Simulation summary

According to PET-OMat-S (machine-learned potential), CsFe₂Se₃ (Cmcm, #63) (remark: not the ground state) has a unit cell volume (24 atoms) of 687.0 Å³ and a volume per atom of 28.63 Å³. At the r2SCAN+rVV10 level, ZrGeTe₃Se (P2₁/m, #11) shows a unit cell volume of 362.2 Å³ and a number of atoms in the cell of 12. At the rVV10 level, Pt2Si (I4/mmm) shows a unit cell volume of 97.56 Å³ and a number of atoms in the cell of 6. At the MS-B86bl level, MgZnCd2O4 (Pmmm) shows a unit cell volume of 96.09 Å³, a number of atoms in the cell of 8 and a volume per atom of 12.01 Å³. According to PET-OMat-S (machine-learned potential), V₄Ta₅ (I4/mmm, #139) has a unit cell volume of 292.0 Å³ and a number of atoms in the cell of 18. At the DFT-HSE06 level, Nb₂Rh₄ZnHg (Cmmm, #65) shows a unit cell volume of 242.0 Å³, a number of atoms in the cell of 16 and a volume per atom of 15.12 Å³. At the PET-MAD-S 1.6 (machine-learned potential) level, Ag (Cmcm, #63) shows a unit cell volume (4 atoms) of 69.88 Å³. At the r2SCAN+rVV10 level, Tl₂Pm₂US₆ (C2/m, #12) shows a unit cell volume (22 atoms) of 642.0 Å³. According to DFT (LDA), RbIr2As2 (I4/mmm) has a unit cell volume of 209.5 Å³ and a number of formula units Z of 2. According to DFT-r2SCAN, SrNi₂AsN (Cmcm, #63) has a unit cell volume (20 atoms) of 295.8 Å³ and a volume per atom of 14.79 Å³. At the r2SCAN+U level, MnPtO4 (Fdd2) shows a unit cell volume of 480.5 Å³, a number of atoms in the cell of 48 and a volume per atom of 10.01 Å³. At the SevenNet-l3i5 (machine-learned potential) level, InGa₂SbN₄ (R3m, #160) shows a unit cell volume (hexagonal axes) of 343.8 Å³ and a number of formula units Z of 3. At the r2SCAN+rVV10 level, Ca₂RuO₃I (Cmcm, #63) shows a unit cell volume (Z = 4) of 443.8 Å³ and a volume per atom of 15.85 Å³. At the DFT-HSE06 level, Ge₂Mg₂SeS₂Te (Cm, #8) shows a unit cell volume of 350.2 Å³ and a number of formula units Z of 2. At the r2SCAN+U+rVV10 level, WOBr₃ (P4₂/mnm, #136) shows a unit cell volume (Z = 4) of 507.2 Å³ and a volume per atom of 25.36 Å³. According to DFT-PBE, LiGd2ZnIn2 (P-6m2) has a unit cell volume (6 atoms) of 143.9 Å³.